{"compound": "AlIn3Cu4O8", "space_group": "P2/m", "method": "MACE-MPA-0 (machine-learned potential)", "unit cell volume [Å³]": 212.6, "number of formula units Z": 1, "volume per atom [Å³]": 13.28}
{"compound": "AgY2", "space_group": "P-62m", "method": "DFT (r2SCAN)", "unit cell volume (9 atoms) [Å³]": 247.9, "volume per atom [Å³]": 27.55}
{"compound": "magnesium silicon nitride", "space_group": "R-3m", "method": "DFT (r2SCAN)", "unit cell volume (hexagonal axes, 12 atoms) [Å³]": 100.7}
{"compound": "V2SrBa2O8", "space_group": "R-3m", "method": "PET-OMat-S+D3(BJ) (machine-learned potential)", "unit cell volume (hexagonal axes) [Å³]": 614.4, "number of formula units Z": 3, "volume per atom [Å³]": 15.75}
{"compound": "tetragonal thallium monosulfide", "space_group": "I4/mcm", "method": "r2SCAN0", "unit cell volume [Å³]": 425.3, "number of formula units Z": 8}
{"compound": "IrSbI", "space_group": "P-3m1", "method": "r2SCAN+rVV10", "unit cell volume (Z = 2) [Å³]": 163.3}
{"compound": "Al2In2NSb3", "space_group": "Amm2", "method": "DFT-LDA", "unit cell volume [Å³]": 426.1, "number of atoms in the cell": 16, "volume per atom [Å³]": 26.63}
{"compound": "GeSi5", "space_group": "Imm2", "method": "DFT-LDA", "unit cell volume [Å³]": 241.8, "number of atoms in the cell": 12, "volume per atom [Å³]": 20.15}
{"compound": "In6PAs3Sb2", "space_group": "Pmm2", "method": "PBEsol+D3", "unit cell volume [Å³]": 355.0, "number of atoms in the cell": 12}
{"compound": "YPdP", "space_group": "F-43m", "method": "DFT (r2SCAN)", "unit cell volume (12 atoms) [Å³]": 242.7}
{"compound": "Ta4SiC2", "space_group": "Cmcm", "method": "DFT (r2SCAN)", "unit cell volume (28 atoms) [Å³]": 375.8, "volume per atom [Å³]": 13.42}
{"compound": "Sr3Bi2O4Te2", "space_group": "R-3m", "method": "r2SCAN+D3(BJ)", "unit cell volume (hexagonal axes) [Å³]": 715.6, "number of formula units Z": 3}